YbNi2B2C (space group I4/mmm)
functional: r²SCAN
colour CIELAB (L*): 78
colour CIELAB (a*): 3
colour CIELAB (b*): 1
colour CIELAB (C*): 4